## CaMnPtGe2 in I-4m2
r2SCAN results
remark: metallic, and in good metals electrons carry most of the heat
bulk over shear modulus: 1.90
longitudinal sound speed: 4.52 km/s
transverse sound speed: 2.51 km/s
mean sound speed: 2.80 km/s
Debye temperature: 315 K
minimum lattice thermal conductivity: 0.76 W/(m K)

## Mn5Pd4Au in P4/mmm
r2SCAN results
remark: metallic, and in good metals electrons carry most of the heat
bulk over shear modulus: 2.12
longitudinal sound speed: 4.74 km/s
transverse sound speed: 2.55 km/s
mean sound speed: 2.85 km/s
Debye temperature: 343 K
minimum lattice thermal conductivity: 0.90 W/(m K)

## Hf5TiC5 in C2/m
r2SCAN results
remark: metallic, and in good metals electrons carry most of the heat
bulk over shear modulus: 1.39
longitudinal sound speed: 6.09 km/s
transverse sound speed: 3.69 km/s
mean sound speed: 4.08 km/s
Debye temperature: 514 K
minimum lattice thermal conductivity: 1.3 W/(m K)

## Mg8Au2Al in Imm2
r2SCAN results
remark: metallic, and in good metals electrons carry most of the heat
bulk over shear modulus: 2.34
longitudinal sound speed: 4.45 km/s
transverse sound speed: 2.32 km/s
mean sound speed: 2.60 km/s
Debye temperature: 286 K
minimum lattice thermal conductivity: 0.69 W/(m K)